Calculated properties

Compound & Symmetry & Method & Result \\
\hline
Zn2PtO4 & P4322 & r²SCAN shifted to the HSE06 gap & refractive index at long wavelengths 2.26; electronic permittivity 5.10; refractive index at 589 nm 2.34; birefringence at long wavelengths 0.009; birefringence at 589 nm 0.016; Abbe number 19 \\
Zr2O(PO4)2 & Cmce & r²SCAN shifted to the HSE06 gap & refractive index at long wavelengths 1.76; electronic permittivity 3.11; refractive index at 589 nm 1.79; birefringence at long wavelengths 0.135; birefringence at 589 nm 0.147; Abbe number 45 \\
Fr₂PbF₄ & I4/mmm & r²SCAN shifted to the HSE06 gap+SOC & refractive index at long wavelengths 1.68; electronic permittivity 2.83; refractive index at 589 nm 1.72; birefringence at long wavelengths 0.011; birefringence at 589 nm 0.020; Abbe number 26 \\
KPdZrF₇ & Pnna & r²SCAN shifted to the HSE06 gap & refractive index at long wavelengths 1.57; electronic permittivity 2.46; refractive index at 589 nm 1.59; birefringence at long wavelengths 0.061; birefringence at 589 nm 0.070; Abbe number 42 \\
CaNb₂O₃(PO₄)₂ & C2/c & r²SCAN shifted to the HSE06 gap & refractive index at long wavelengths 1.92; electronic permittivity 3.67; refractive index at 589 nm 1.97; birefringence at long wavelengths 0.037; birefringence at 589 nm 0.048; Abbe number 23 \\
Li₂YNpO₆ & R3̄ & r²SCAN shifted to the HSE06 gap+SOC & refractive index at long wavelengths 2.07; electronic permittivity 4.28; refractive index at 589 nm 2.16; birefringence at long wavelengths 0.038; birefringence at 589 nm 0.059; Abbe number 12 \\
HgC₃NH₄Br₂ & P1̄ & r²SCAN+rVV10 shifted to the HSE06 gap & refractive index at long wavelengths 1.92; electronic permittivity 3.67; refractive index at 589 nm 1.97; birefringence at long wavelengths 0.261; birefringence at 589 nm 0.292; Abbe number 21 \\
Li₄BiRhO₆ & C2 & r²SCAN shifted to the HSE06 gap & refractive index at long wavelengths 2.33; electronic permittivity 5.44; refractive index at 589 nm 2.63; birefringence at long wavelengths 0.376; birefringence at 589 nm 0.681; onset of direct absorption at 1 per μm 2.51 eV \\
BiInO3 & R3c & r²SCAN shifted to the HSE06 gap+SOC & refractive index at long wavelengths 2.29; electronic permittivity 5.27; refractive index at 589 nm 2.40; birefringence at long wavelengths 0.066; birefringence at 589 nm 0.089; Abbe number 16 \\
K₇PbBi₂B₁₅O₃₀ & R32 & r²SCAN shifted to the HSE06 gap & refractive index at long wavelengths 1.63; electronic permittivity 2.64; refractive index at 589 nm 1.65; birefringence at long wavelengths 0.014; birefringence at 589 nm 0.015; Abbe number 41 \\
Ba₂GdFeO₆ & Fm3̄m & r²SCAN+U shifted to the HSE06 gap & refractive index at long wavelengths 2.58; electronic permittivity 6.66; refractive index at 589 nm 3.39; onset of direct absorption at 1 per μm 1.99 eV; calculated onset above band gap 0.12 eV; onset of direct absorption at 10 per μm 2.09 eV \\
C₂₈H₂₆Mn₂N₄O₁₀ & P1̄ & r²SCAN+rVV10 shifted to the HSE06 gap & refractive index at long wavelengths 1.74; electronic permittivity 3.03; refractive index at 589 nm 1.78; birefringence at long wavelengths 0.332; birefringence at 589 nm 0.374; Abbe number 23 \\
KLiFeBr₅ & C2/c & r²SCAN+U+rVV10 shifted to the HSE06 gap & refractive index at long wavelengths 1.88; electronic permittivity 3.52; refractive index at 589 nm 2.04; birefringence at long wavelengths 0.067; birefringence at 589 nm 0.149; onset of direct absorption at 1 per μm 2.51 eV \\
LiBr·H2O & Pmma & r²SCAN+rVV10 shifted to the HSE06 gap & refractive index at long wavelengths 1.70; electronic permittivity 2.87; refractive index at 589 nm 1.72; birefringence at long wavelengths 0.077; birefringence at 589 nm 0.082; Abbe number 43 \\
Li₅La₅Si₄N₁₂ & P4̄b2 & r²SCAN shifted to the HSE06 gap & refractive index at long wavelengths 2.30; electronic permittivity 5.31; refractive index at 589 nm 2.40; birefringence at long wavelengths 0.026; birefringence at 589 nm 0.034; Abbe number 19 \\
Sr₂Cu(SeO₃)₂Cl₂ & P2₁/c & r²SCAN shifted to the HSE06 gap & refractive index at long wavelengths 1.82; electronic permittivity 3.30; refractive index at 589 nm 1.85; birefringence at long wavelengths 0.097; birefringence at 589 nm 0.110; Abbe number 39 \\
LiPbBiCl6 & P-31c & r²SCAN shifted to the HSE06 gap+SOC & refractive index at long wavelengths 2.10; electronic permittivity 4.40; refractive index at 589 nm 2.22; birefringence at long wavelengths 0.022; birefringence at 589 nm 0.019; onset of direct absorption at 1 per μm 2.81 eV \\
ScSeCl & Pmmn & r²SCAN+rVV10 shifted to the HSE06 gap & refractive index at long wavelengths 2.37; electronic permittivity 5.63; refractive index at 589 nm 2.57; birefringence at long wavelengths 0.336; birefringence at 589 nm 0.505; onset of direct absorption at 1 per μm 2.78 eV \\
Y₂Cl₃ & C2/m & r²SCAN+rVV10 shifted to the HSE06 gap & refractive index at long wavelengths 2.71; electronic permittivity 7.34; refractive index at 589 nm 2.23; birefringence at long wavelengths 0.191; birefringence at 589 nm 0.868; onset of direct absorption at 1 per μm 1.34 eV \\
Mg2CrI6 & C2/m & r²SCAN+U+rVV10 shifted to the HSE06 gap & refractive index at long wavelengths 2.04; electronic permittivity 4.17; refractive index at 589 nm 2.12; birefringence at long wavelengths 0.090; birefringence at 589 nm 0.118; onset of direct absorption at 1 per μm 2.46 eV \\
Rb₃Li₂PbCl₉ & P3̄m1 & r²SCAN+rVV10 shifted to the HSE06 gap & refractive index at long wavelengths 1.82; electronic permittivity 3.30; refractive index at 589 nm 2.02; birefringence at long wavelengths 0.050; birefringence at 589 nm 0.295; onset of direct absorption at 1 per μm 2.14 eV \\
C18H14N2O3 & P-1 & r²SCAN+rVV10 shifted to the HSE06 gap & refractive index at long wavelengths 1.90; electronic permittivity 3.61; refractive index at 589 nm 2.00; birefringence at long wavelengths 0.631; birefringence at 589 nm 0.780; Abbe number 10 \\
CsTlPaBr₆ & P3̄1c & r²SCAN+rVV10 shifted to the HSE06 gap & refractive index at long wavelengths 1.77; electronic permittivity 3.12; refractive index at 589 nm 1.80; birefringence at long wavelengths 0.045; birefringence at 589 nm 0.049; Abbe number 33 \\
AgCrSe2 & R-3m & r²SCAN shifted to the HSE06 gap & refractive index at long wavelengths 2.97; electronic permittivity 8.84; refractive index at 589 nm 3.55; birefringence at long wavelengths 0.079; birefringence at 589 nm 0.133; onset of direct absorption at 1 per μm 1.87 eV \\